| Formula | Space group | System | Method | Remark | Result |
|---|---|---|---|---|---|
| Ca3AgAl3 | C2/m, no. 12 | - | DFT (r2SCAN) | - | mean atomic volume 25.9 Å^3/atom |
| Li4SrMg4 | I4/mmm, no. 139 | (310) slab | DFT (r2SCAN) | - | surface formation energy 0.52 J/m2 |
| Bi3GaS6 | Cmc21, no. 36 | Bi-site vacancy, site multiplicity 8, Wyckoff letter b, coordinates 0.19, 0.4, 0.07 | r²SCAN+rVV10 with HSE06 band edges | further charges may be stable | transition level (+3/+1) above E_v 0.71 eV; transition level (+3/+1) below E_c 1.43 eV; transition level (+1/-3) above E_v 1.15 eV; transition level (+1/-3) below E_c 0.99 eV |
| Ta2MoAlN2 | P4/nmm, no. 129 | - | DFT (LDA) | - | mean atomic volume 11.9 Å^3/atom |
| SrCo2Ga2 | I4/mmm, no. 139 | - | DFT (r2SCAN) | - | reflectance at a wavelength of 450 nm 51 %; reflectance at a wavelength of 550 nm 52 %; reflectance at a wavelength of 633 nm 53 %; reflectance at a wavelength of 650 nm 54 % |
| ZrTiMn4 | F-43m, no. 216 | - | BLYP | - | DOS within ~0.4 eV of E_F 1.235 states/eV per atom; spin polarization P close to the Fermi level 20.52 %; largest local magnetic moment (spin contribution) 0.701 μB |
| Ru2AlP | Cmcm, no. 63 | - | DFT (r2SCAN) | - | E_f -0.67 eV atom⁻¹ |
| BaPd5Ag7 | Imm2 | - | DFT (r2SCAN) | - | distance between nearest palladium atoms 2.71 Å; nearest-neighbour Pd–Ag distance 2.72 Å; distance between nearest silver atoms 2.76 Å; nearest-neighbour Ba–Ag distance 3.25 Å |